Simulation summary

According to r2SCAN, Nb2SnB (P6_3/mmc, No. 194) has a states at Fermi level with spin-orbit coupling of 0.52 per eV per atom. At the r2SCAN+U+rVV10 level, Tl3Cu2MnBr9 (P-3m1, No. 164) shows a states at Fermi level with spin-orbit coupling of 0.18 per eV per atom. At the r2SCAN+rVV10 level, Ag2ICl4 (C2/m, No. 12) shows a states at Fermi level with spin-orbit coupling of 0.61 per eV per atom. According to r2SCAN, Hf3Cu4 (I4/mmm, No. 139) has a states at Fermi level with spin-orbit coupling of 0.37 per eV per atom and a cohesive energy with spin-orbit coupling of 4.96 eV/atom. At the r2SCAN level, SrLaPt2 (P4/mmm, No. 123) shows a states at Fermi level with spin-orbit coupling of 0.38 per eV per atom. According to r2SCAN, Hf2WMn3 (R-3m, No. 166) has a states at Fermi level with spin-orbit coupling of 0.43 per eV per atom and a cohesive energy with spin-orbit coupling of 5.01 eV/atom. At the r2SCAN level, NbNi12Sb3 (P4/mmm, No. 123) shows a states at Fermi level with spin-orbit coupling of 0.64 per eV per atom. According to r2SCAN, Ba2Pd3InSn4 (P-4m2, No. 115) has a states at Fermi level with spin-orbit coupling of 0.43 per eV per atom. At the r2SCAN level, Hf3Zr3AlBi2 (P-62m, No. 189) shows a states at Fermi level with spin-orbit coupling of 0.20 per eV per atom. According to r2SCAN+rVV10, MnSnSe4 (P2/m, No. 10) has a states at Fermi level with spin-orbit coupling of 0.12 per eV per atom. According to r2SCAN, Hf2Ni2Ga (P4/mbm, No. 127) has a states at Fermi level with spin-orbit coupling of 0.58 per eV per atom. According to r2SCAN, Ir2ZrIn (I4/mmm, No. 139) has a states at Fermi level with spin-orbit coupling of 0.25 per eV per atom. According to r2SCAN, ScHfSn (P4/nmm, No. 129) has a states at Fermi level with spin-orbit coupling of 0.51 per eV per atom. At the r2SCAN level, Ag5Ga2Sn2 (P-1) shows a states at Fermi level with spin-orbit coupling of 0.28 per eV per atom. At the r2SCAN level, NaPb2OsO6 (P21/c) shows a states at Fermi level with spin-orbit coupling of 0.31 per eV per atom. According to r2SCAN, Pt2TiAl (C2/m, No. 12) has a states at Fermi level with spin-orbit coupling of 0.37 per eV per atom and a cohesive energy with spin-orbit coupling of 5.63 eV/atom. According to r2SCAN, Ca2IrP2 (C2/m) has a states at Fermi level with spin-orbit coupling of 0.36 per eV per atom and a cohesive energy with spin-orbit coupling of 4.56 eV/atom. At the r2SCAN level, NaCl-type YbS shows a states at Fermi level with spin-orbit coupling of 1.00 per eV per atom. At the r2SCAN level, Pd2Au2Sn (Imma, No. 74) shows a states at Fermi level with spin-orbit coupling of 0.42 per eV per atom. At the r2SCAN level, Ir5CuZn6 (Cmmm, No. 65) shows a states at Fermi level with spin-orbit coupling of 0.52 per eV per atom and a cohesive energy with spin-orbit coupling of 3.90 eV/atom. According to r2SCAN, SrCaSn6 (P4/mmm, No. 123) has a states at Fermi level with spin-orbit coupling of 0.25 per eV per atom. At the r2SCAN level, La7Ir3 (P63mc) shows a states at Fermi level with spin-orbit coupling of 1.00 per eV per atom and a cohesive energy with spin-orbit coupling of 5.23 eV/atom. At the r2SCAN level, Ba2Pd4GaSb3 (P-4m2) shows a states at Fermi level with spin-orbit coupling of 0.56 per eV per atom. At the r2SCAN level, Hf2Fe3Sn (P6_3/mmc, No. 194) shows a states at Fermi level with spin-orbit coupling of 0.48 per eV per atom. At the r2SCAN level, RhGaSn (F-43m, No. 216) shows a states at Fermi level with spin-orbit coupling of 0.50 per eV per atom. At the r2SCAN+rVV10 level, La4IrPTe2 (P2/m) shows a states at Fermi level with spin-orbit coupling of 0.64 per eV per atom. According to r2SCAN, La4SnGeN (Cmcm, No. 63) has a states at Fermi level with spin-orbit coupling of 0.50 per eV per atom. At the r2SCAN level, Hf4AlC2O (P-6m2, No. 187) shows a states at Fermi level with spin-orbit coupling of 0.28 per eV per atom and a cohesive energy with spin-orbit coupling of 7.05 eV/atom. According to r2SCAN, HfMn10Si2 (Cmcm, No. 63) has a states at Fermi level with spin-orbit coupling of 0.58 per eV per atom and a cohesive energy with spin-orbit coupling of 3.83 eV/atom. According to r2SCAN, PrPt2 (Fd-3m, No. 227) has a states at Fermi level with spin-orbit coupling of 0.25 per eV per atom. At the r2SCAN level, La2PtSi3 (P6/mmm, No. 191) shows a states at Fermi level with spin-orbit coupling of 0.49 per eV per atom and a cohesive energy with spin-orbit coupling of 5.56 eV/atom. At the r2SCAN level, Nb2Pd9Sb (P4/mmm, No. 123) shows a states at Fermi level with spin-orbit coupling of 0.46 per eV per atom.